First-principles data

GaNi$_2$Pd (space group P4/mmm)
functional: r²SCAN
ΔE$_f$: -0.30 eV per atom